[DFT (r2SCAN)] Be3Al3C3N in R-3m: net moment = 0.00 μB/formula unit
[hybrid DFT (HSE06)] RbGdSeS in P2/m (remark: another spin order may be lower): net moment = 7.0 μB/formula unit
[DFT (r2SCAN)] AlGe4 in Cmmm: net moment = 0.00 μB/formula unit
[PBE+D3(BJ)] Hf2VSe6 in C2/m: net moment = 1.17 μB/formula unit
[DFT (r2SCAN)] Fe16Ag2Ga5Te4 in P4/mmm: net moment = 0.00 μB/formula unit
[PBE+U] Cr2TeO6 in P42/mnm: net moment = 0.00 μB/formula unit
[DFT-PBE] La2SnS5 in Pbam: net moment = 0.00 μB/formula unit
[DFT (r2SCAN)] Nd2OsSi2 in C2/m (remark: 4f moments left out; the magnetic order is undecided): net moment = 0.33 μB/formula unit